Computed values

Within HSE06, on the structure from r2SCANh, NbO4Zr (No. 12) is found to have an optical dielectric constant ε∞ calculated with HSE06 of 5.16.